Q: What does r²SCAN+rVV10 give for InSiSe3 (#162) (evaluated at temperature T = 600 K)?
A: The lattice contribution to the thermal conductivity along a within one grain of size 100 nm is 1.6 W m-1 K-1, the lattice contribution to the thermal conductivity along b within one grain of size 100 nm is 1.6 W m-1 K-1 and the intragrain lattice thermal conductivity along c for a grain size of 100 nm is 0.47 W m-1 K-1.

Q: What does PET-OMAD-S (machine-learned potential) give for Ti2AgPdGa2 (P-6m2)?
A: The softest optical mode frequency at q = 0 (negative if unstable) is 72.18 cm-1.

Q: What does MACE-MPA-0 (machine-learned potential) give for Ga2SbB2P5 (#8) (lattice parameters set to Ga2AlB2P5 values)?
A: The softest optical mode frequency at q = 0 (negative if unstable) is 41.24 cm-1.

Q: What does r²SCAN give for ordered Sr2MgW0.2Mo0.8O6 (#2)?
A: The volume per atom is 12.3 Å^3/atom.

Q: What does r²SCAN+rVV10 give for KBBr3 (#14)?
A: The calculated band gap is 4.79 eV.

Q: What does r²SCAN give for VMn6Ge (#123)?
A: The 400–700 nm absorption cross section per volume of a sphere in water in the small-particle limit is 14 μm²/μm³ and the 700–1350 nm absorption cross section per volume of a sphere in water in the small-particle limit is 6.3 μm²/μm³.

Task: estimate the HSE06 with spin–orbit coupling result for conduction-band electrons in Ba5Bi2O2 (#12).
Answer: S at carrier concentration 1e+18 cm⁻³ and T = 300 K -504 μV K⁻¹, S at carrier concentration 1e+19 cm⁻³ and T = 300 K -310 μV K⁻¹, S at carrier concentration 1e+20 cm⁻³ and T = 300 K -144 μV K⁻¹ and S at carrier concentration 1e+21 cm⁻³ and T = 300 K -47 μV K⁻¹

Task: estimate the PET-OMat-S (machine-learned potential) result for VRuRhPt (#47).
Answer: softest optical mode frequency at q = 0 (negative if unstable) 70.33 cm-1

Task: estimate the r²SCAN+rVV10 result for cadmium selenide (CdSe) (#59).
Answer: average Bader volume of Cd 22.5 Å³ and average Bader volume of Se 36.5 Å³

Q: What does r²SCAN give for the (021) surface of Ca2Ag5 (#72)?
A: The surface formation energy is 0.78 J/m².

Task: estimate the PBEsol with spin–orbit coupling result for HfAsS (#71).
Answer: energy of the highest-frequency phonon mode 41 meV

Q: What does AMSET without the carriers' screening of phonons (r²SCAN's bands fitted to HSE06's, with spin-orbit coupling) give for Mg2PbSiP4 (#82)?
A: The POP share of the total electron scattering rate at 900 K (pure crystal) is 98 %, the thermoelectric power factor (PF) anisotropy ratio, best/worst axis, with electron doping optimised for the best axis (AMSET, T = 900 K) is 1.1, the peak n-type thermoelectric power factor S²σ at 900 K along the most favorable axis, from AMSET is 10.3 μW/(cm K²), the σ (AMSET, ne = 10¹⁹ cm⁻³, T = 900 K) is 46 S/cm and the electron mobility at n = 10¹⁹ cm⁻³ and 900 K (AMSET) is 29 cm2/V·s.

Q: What does r²SCAN give for CoNi5Cu2 (#139)?
A: The nearest-neighbour bond length d(Co–Ni) is 2.43 Å, the first-neighbor distance r(Ni–Ni) is 2.43 Å and the first-neighbor distance r(Cu–Cu) is 2.50 Å.

Q: What does r²SCAN+U give for Ti5O9 (P1)?
A: The enthalpy of formation is -3.24 eV atom⁻¹.
Experimentally, Ti5O9 (P-1) has a formation enthalpy of -4319.5 kJ/mol (298 K).

Q: What does r²SCAN give for the (100) surface of LaAu3In4 (#123) (top layer LaAuIn2, then Au2In2 and, on the other side, top layer Au2In2, then LaAuIn2)?
A: The surface energy averaged over both terminations is 0.82 J/m² and the half the trace of the mean surface stress tensor (tensile positive) is 1.2 N/m.

Task: estimate the r²SCAN+rVV10 result for barium monogermanide (BaGe) (#62).
Answer: net magnetic moment μ 0.00 Bohr magnetons per atom

Task: estimate the HSE06 result for Sn11As4 (#216).
Answer: calculated band gap 0.23 eV

Q: What does HSE06 with spin–orbit coupling give for p-type transport in Cu2ZrTe3 (#12)?
A: The S at carrier concentration 1e+18 cm⁻³ and T = 300 K is 312 μV K⁻¹, the S at carrier concentration 1e+19 cm⁻³ and T = 300 K is 184 μV K⁻¹ and the S at carrier concentration 1e+20 cm⁻³ and T = 300 K is 57 μV K⁻¹.

Q: What does r²SCAN give for Fe2PdPt (Cmmm)?
A: The ε″ (interband, 0.5 eV) is 43, the ε″ (interband, 0.75 eV) is 17, the ε″ (interband, 1 eV) is 15, the ε″ (interband, 1.25 eV) is 19, the ε″ (interband, 1.5 eV) is 26 and the ε″ (interband, 2 eV) is 26.

Task: estimate the HSE06 result for K3Cu3As2 (#166).
Answer: calculated band gap 2.06 eV

Task: estimate the r²SCAN result for Sr2PtAl (Amm2).
Answer: ρλ along the worst axis 52.2 ×10⁻¹⁶ Ω m²

Task: estimate the r²SCAN result for Sc(BH4)3 (#226).
Answer: number of electrons in occupied 3d states per Sc atom 1.5, occupied Sc 3d band centre relative to the VBM -2.18 eV, number of electrons in occupied 2p states per B atom 2.7, occupied B 2p band centre relative to the VBM -1.71 eV, number of electrons in occupied 1s states per H atom 0.9 and occupied H 1s band centre relative to the VBM -2.86 eV

Q: What does r²SCAN give for ordered Hf0.5Ti0.5Pd2 (#12)?
A: The N(EF) with SOC is 0.50 per eV per atom.

Q: What does r²SCAN give for PdAu3Sn6 (#156) ((0001) biaxial strain, ε = -2.4%)?
A: The volume per atom is 23.2 Å^3/atom.